According to MACE-MPA-0 (machine-learned potential), RuNiCu₃Al₅ (P4mm, no. 99) has a unit cell volume (Z = 1) of 130.1 Å³.